When F₆IrLiRb₂ (Fm3̄m, #225) is calculated with rev-vdW-DF2, the unit cell volume is 565.9 Å³, the number of formula units Z is 4 and the volume per atom is 14.15 Å³. We ran PET-MAD-S 1.6 (machine-learned potential) on antifluorite Cl₆K₂Pt and found that its unit cell volume (Z = 4) is 942.4 Å³.